crystal, space group, system, theory, remark, result
C4H5BrN2O, P-1, at 2 GPa, r²SCAN+D3(BJ), -, directionally averaged hole effective mass (harmonic mean) 2.603 m_0
ordered Na0.5Li0.5ScTe2, "I-4, No. 82", -, DFT-LDA, -, directionally averaged hole effective mass (harmonic mean) 2.520 m_0
Ba2LaTaO6, R-3, +0.75% uniaxial strain along [1-100], rSCAN, doubtful, directionally averaged hole effective mass (harmonic mean) 1.627 m_0
ordered Mg0.5Zn0.5O, "I-42d, No. 122", -, DFT-LDA, -, directionally averaged hole effective mass (harmonic mean) 0.984 m_0
CaYAgS3, "C2/m, No. 12", -, r2SCAN meta-GGA, doubtful, directionally averaged hole effective mass (harmonic mean) 0.490 m_0
Mg2Cd4Se3STe2, P1, -, DFT (PBEsol), -, directionally averaged hole effective mass (harmonic mean) 0.268 m_0; Voigt–Reuss–Hill shear modulus 14.66 GPa; Hill-averaged Young's modulus 39.87 GPa; maximum zone-centre vibrational frequency of the computational cell 322.8 1/cm; mixing enthalpy with respect to Imm2 MgCd2S2Te and Imm2 MgCd2Se2Te 1.222 meV/atom; Poisson's ratio (Hill) 0.360
ordered Sn0.75Ge0.25S, "Pm, No. 6", -, r²SCAN+rVV10, -, directionally averaged hole effective mass (harmonic mean) 0.407 m_0
LaOH, "F-43m, No. 216", -, vdW-DF3-opt1, doubtful, directionally averaged hole effective mass (harmonic mean) 1.400 m_0
CH2ClI, Pna21, -, DFT-LDA, -, directionally averaged hole effective mass (harmonic mean) 2.919 m_0
Rb5CuSb2, "R-3m, No. 166", -, r²SCAN+D3(BJ), -, directionally averaged hole effective mass (harmonic mean) 1.236 m_0
C8H6N2O2S4, "P-1, No. 2", under 1.5 GPa pressure, r²SCAN+rVV10, -, directionally averaged hole effective mass (harmonic mean) 0.589 m_0
LiFeI4, "I-4, No. 82", -, r2SCAN meta-GGA, not the ground state, directionally averaged hole effective mass (harmonic mean) 0.895 m_0; largest atomic spin magnetic moment 3.789 μB